Simulation summary

| Compound | Space group | Theory | Unit cell volume (7 atoms) [Å³] | Volume per atom [Å³] |
|---|---|---|---|---|
| Au2In4Pt | P-1, no. 2 | DFT-r2SCAN | 157.4 | 22.49 |